According to r²SCAN, PbSi3Ge4 [P3m1] has a cell volume per atom of 23.6 Å³/atom.
At the r²SCAN level, Fe5NiPt2 [Pbam] shows an average QTAIM atomic volume of Fe of 10.8 Å^3, an average QTAIM atomic volume of Ni of 11.3 Å^3 and an average QTAIM atomic volume of Pt of 18.8 Å^3.